First-principles data

RaBa2SrCe3ThAs8 [C2/m] by DFT-HSE06 => calculated electronic band gap 0.89 eV